Simulation summary

When hexagonal Bi2Ge2Te5 in P-3m1, no. 164 is calculated with r²SCAN+D4, the D_calc is 7.08 g/cc and the ΔE vs. competing phases is 20 meV atom⁻¹. When Bi2Ge2Te5 (P-3m1) is measured, the density is 7.17 g/cm³ (trigonal, 293 K, from X-ray cell).
When antiperovskite potassium auride oxide is calculated with r2SCAN, the D_calc is 3.85 g/cc and the cohesive energy is 2.59 eV per atom.
We ran PBE on Mg5Ti3Ni2 in P4/mmm and found that its D_calc is 3.46 g/cc, its ΔE vs. competing phases is 82 meV atom⁻¹, its cohesive energy is 3.38 eV per atom and its N(E_F) is 0.82 per eV per atom.
When Hg5O3BrF in P-1, no. 2 is calculated with r²SCAN+rVV10, the D_calc is 9.96 g/cc and the cohesive energy is 2.08 eV per atom.
We ran r²SCAN+U+rVV10 on α-vanadyl sulfate and found that its D_calc is 3.52 g/cc and its ΔE vs. competing phases is 11 meV atom⁻¹. Measurements on it find a density of 3.36 g/cm³ (α, powder, X-ray density).
We ran r2SCAN on Sr3SnS4 (strontium tin sulfide) in R3m, no. 160 and found that its D_calc is 3.85 g/cc, its ΔE vs. competing phases is 3 meV atom⁻¹ and its cohesive energy is 4.53 eV per atom.
When zirconium trichloride (ZrCl3) in R-3c, no. 167 is calculated with optB86b-vdW, the D_calc is 3.00 g/cc, the ΔE vs. competing phases is 23 meV atom⁻¹ and the N(E_F) is 0.32 per eV per atom. In experiments on ZrCl3 (phase not stated), the density is 3.05 g/cm³.
When Sc3BSb in Pm-3m, no. 221 is calculated with r2SCAN, the D_calc is 4.48 g/cc, the ΔE vs. competing phases is 59 meV atom⁻¹, the cohesive energy is 4.92 eV per atom and the N(E_F) is 0.51 per eV per atom.
When Na2CdGeO4 in I-4, no. 82 is calculated with r2SCAN, the D_calc is 4.22 g/cc, the ΔE vs. competing phases is 17 meV atom⁻¹ and the cohesive energy is 4.07 eV per atom.
We ran PBE on La4SbSe3 in Pm-3m and found that its D_calc is 6.27 g/cc, its ΔE vs. competing phases is 14 meV atom⁻¹, its cohesive energy is 5.24 eV per atom and its N(E_F) is 0.56 per eV per atom.
When CuC4N3 in P-1 is calculated with r²SCAN+D4, the D_calc is 2.32 g/cc.
When BaLa2Cl8 (barium lanthanum chloride) in C2/m, no. 12 is calculated with r2SCAN, the D_calc is 3.87 g/cc, the ΔE vs. competing phases is 32 meV atom⁻¹ and the cohesive energy is 4.65 eV per atom.